Computed values

Sr2Ca2P2O (103) (I4/mmm), terminated by half a layer of Sr2Ca over P, from the bulk band edges by HSE06 => VBM depth below vacuum 2.17 eV
Rb2NaMnO4 (010) (P2_1/m), terminated by O over Rb2NaMnO2, from the bulk band edges by HSE06 => VBM depth below vacuum 5.80 eV
CaCO3 (P321), (10-12) surface, ending in O over CaCO, from the bulk band edges by HSE06 => VBM depth below vacuum 7.48 eV
FeB2O4 (001) (P-1), terminated by O over B, from the bulk band edges by r2SCAN+U => VBM depth below vacuum 6.37 eV
BaSr2TiO5 (012) (Immm), terminated by Sr over BaTiO5, from the bulk band edges by HSE06 => VBM depth below vacuum 5.10 eV
SrSn2Se3, (010)-oriented film, slab thickness of about 11 Å, surface indexed in the ordered cell by HSE12 => VBM depth below vacuum 4.74 eV
KZnSb (0001) (P6_3/mmc), terminated by half a layer of K over ZnSb, from the bulk band edges by r2SCAN+rVV10 (remark: The ionisation energy lies outside the usual range, so it may be wrong) => VBM depth below vacuum 1.46 eV
LaIr3Si7 (0001) (R-3c), terminated by 3 Si over Ir3Si, from the bulk band edges by r2SCAN => VBM depth below vacuum 5.04 eV
Ba2Si3O8 (P21/c), (102) surface by r2SCAN+rVV10 => VBM depth below vacuum 3.93 eV
Ag2SiTe3 (P21/c), (100) surface, ending in AgTe over Ag, from the bulk band edges by HSE06 => VBM depth below vacuum 5.33 eV
Cs8CrAs14O4 (10-3) (C2), nonmagnetic calculation by r2SCAN+rVV10 => VBM depth below vacuum 3.16 eV
Sc2GeO5 (001) (C2/c), terminated by GeO over Sc, from the bulk band edges by HSE06 => VBM depth below vacuum 7.29 eV
marcasite FeTe2 (010), terminated by Te over Fe, from the bulk band edges by r2SCAN => VBM depth below vacuum 4.73 eV
claudetite II (As2O3), (001) facet, terminated by AsO over AsO and O, from the bulk band edges by HSE06 => VBM depth below vacuum 6.52 eV
Zn3S2Te (P3m1), (11-20) surface, 5.9 Å film by PBEsol => VBM depth below vacuum 5.64 eV
In2Se5 (110) (I4/m), terminated by half a layer of Se over Se and In2Se2, from the bulk band edges by HSE06 => VBM depth below vacuum 6.18 eV
topaz (Al2SiO4F2), (010) facet, terminated by F over AlO, from the bulk band edges by HSE06 => VBM depth below vacuum 10.96 eV
trigonal Se (10-10), terminated by Se over Se and Se, from the bulk band edges by r2SCAN+rVV10 => VBM depth below vacuum 5.26 eV [experiment: Se (P3121): surface ionisation energy 6 eV (photoemission threshold)]
MgIn2Po4 (101) (I-42m), film 11.4 angstroms in thickness by HISS => VBM depth below vacuum 5.55 eV
GaSF (Pnnm), two-dimensional crystal, thickness of 2 layers by PBEsol+D3 => VBM depth below vacuum 8.55 eV
SbSe2 (001) (C2/m), terminated by Se over Sb, from the bulk band edges by r2SCAN+rVV10 => VBM depth below vacuum 4.94 eV
MnTe6O13 (3-1-21) (R-3) by r2SCAN+U => VBM depth below vacuum 4.98 eV
Ca2CuO3 (101) (Immm), terminated by Ca over O, from the bulk band edges by r2SCAN => VBM depth below vacuum 1.98 eV
tetragonal Ruddlesden-Popper Sr3Hf2O7 (101), terminated by half a layer of Sr over O, Sr and O, from the bulk band edges by r2SCAN => VBM depth below vacuum 4.36 eV